DFT results

wurtzite CdSe (P63mc) by PBE+D3 → highest phonon at Γ with LO-TO splitting 200 cm⁻¹; vs observed: zone-centre LO phonon = 217 cm⁻¹ (wurtzite)
WTe₂ (Pmn2₁) by r²SCAN-L (remark: the same as without the splitting, since it is a metal in r²SCAN-L) → highest phonon at Γ with LO-TO splitting 234 cm⁻¹